Computed values

RbLiTiTe3 (P21/m, No. 11) | r2SCAN+rVV10 | unit cell volume 364.2 Å³ | number of formula units Z 2
BaPtSi3 (I4mm, No. 107) | r2SCAN | cell volume 197.2 Å³ | number of formula units Z 2
Sc3Ir (Pnma) | r2SCAN | cell volume (Z = 4) 342.2 Å³ | volume per atom 21.39 Å³
HfPd (Pnma, No. 62) | r2SCAN | unit-cell volume 148.0 Å³ | number of atoms in the cell 8
L12 TiZn3 (Pm-3m, No. 221) | LDA | cell volume V (Z = 1) 55.33 Å³
BaBiAsO6 (P312) | r2SCAN | cell volume V 139.5 Å³ | number of formula units Z 1
Hf5CoBi3 (P63/mcm, No. 193) | r2SCAN | unit cell volume 383.4 Å³ | number of formula units Z 2
chalcopyrite copper aluminum ditelluride | PBEsol | cell volume 429.3 Å³ | number of atoms in the cell 16 | volume per atom 26.83 Å³
Zr5SiN8 (R-3m, No. 166) | PET-MAD-S 1.6 (machine-learned potential) | volume of the unit cell (hexagonal axes, Z = 3) 533.1 Å³
YSO (P1, No. 1) | SevenNet-0 (machine-learned potential) | volume of the unit cell (Z = 4) 217.4 Å³ | volume per atom 18.11 Å³
NaBeF3 (Cc) | r2SCAN+rVV10 | unit cell volume 264.0 Å³ | number of atoms in the cell 20
Heusler ScAu2In | PBE | cell volume V (Z = 4) 314.1 Å³ | volume per atom 19.63 Å³
Sr2GaBr (P21/m, No. 11) | r2SCAN+rVV10 | volume of the conventional unit cell 251.8 Å³ | number of formula units Z 2 | volume per atom 31.47 Å³
Ti3NbTc4 (I4/mmm, No. 139) | r2SCAN | conventional cell volume 241.3 Å³ | number of atoms in the cell 16 | volume per atom 15.08 Å³
Nb2V2Cr6CoNi (P2/m, No. 10) | MACE-MPA-0 (machine-learned potential) | unit-cell volume (Z = 1) 156.1 Å³
Mg2AsN3 (Cmc21, No. 36) | r2SCANh | unit cell volume 284.9 Å³ | number of formula units Z 4